HfNi3 (Pmmn, orthorhombic) by r²SCAN -> conventional cell volume 101.6 Å³, number of atoms in the cell 8
Al2PSb (P-4m2, tetragonal) by SevenNet-l3i5 (machine-learned potential) -> conventional cell volume 101.6 Å³, number of formula units Z 1
GeTiO4 (Cmmm, orthorhombic) by r2SCAN+rVV10 -> conventional cell volume 118.3 Å³, number of atoms in the cell 12, volume per atom 9.861 Å³
Hf2ZrNi4Sb4 (I-42m, tetragonal) by r²SCAN -> conventional cell volume 437.6 Å³, number of formula units Z 2
WRu4Al3 (P4/mmm, tetragonal) by GGA-PBEsol -> conventional cell volume 108.4 Å³, number of formula units Z 1
Ni2GeSi (P2_1/m, monoclinic) by GGA-PBE -> conventional cell volume 103.8 Å³, number of atoms in the cell 8
BaLaZn3In (P3m1) by vdW-DF2 -> conventional cell volume 181.7 Å³, number of formula units Z 1
silver(I) selenide (Ag2Se) (Pnma, orthorhombic) by r²SCAN -> conventional cell volume 244.8 Å³, number of formula units Z 4, volume per atom 20.40 Å³
BaSrCaFeO5 (Imm2, orthorhombic) by HSE -> conventional cell volume 254.0 Å³, number of formula units Z 2
WSSe (Cm) by vdW-DF-cx -> conventional cell volume (12 atoms) 229.8 Å³
ZrPtNi4 (F-43m, cubic) by GGA-PBEsol -> conventional cell volume (Z = 4) 300.1 Å³
sodium hydrogen sulfide (NaSH) (P4/nmm, tetragonal) by PET-OMAD-S+D3(BJ) (machine-learned potential) -> conventional cell volume (6 atoms) 101.7 Å³
NiTiF6 (R-3, rhombohedral) by r2SCAN+U+rVV10 -> conventional cell volume (hexagonal axes, Z = 3) 287.0 Å³
K3V5O10 (P1) by GGA-PBE -> conventional cell volume (Z = 1) 233.1 Å³, volume per atom 12.95 Å³
In3AlSbPAs2 (Cm) by PET-MAD-S 1.6 (machine-learned potential) -> conventional cell volume 443.0 Å³, number of formula units Z 2
Hf4Tl3 (P6/mmm, hexagonal) by PET-OMat-S (machine-learned potential) -> conventional cell volume (Z = 1) 159.5 Å³, volume per atom 22.79 Å³